{"compound": "FeS (iron(II) sulfide)", "space_group": "Fmmm", "system": "double counting: fixed, bands: r2scan, kelvin: 600", "method": "r²SCAN+DMFT at 600 K with a fixed double counting, paramagnetic", "paramagnetic DMFT band gap [eV]": 0.0, "largest dynamically screened local magnetic moment along a single axis in the paramagnetic phase (DMFT) [μB]": 2.10, "maximum DMFT instantaneous local moment √⟨m_z²⟩ [μB]": 2.57, "experiment": "FeS (phase not stated): band gap 0.1 eV"}